## tetragonal Ba₂Rh₂GeSi (P4mm)
r2SCAN+rVV10 results
square root of the mean-square Fermi velocity: 3.95 ×10⁵ m/s
maximum plasma frequency: 2.82 eV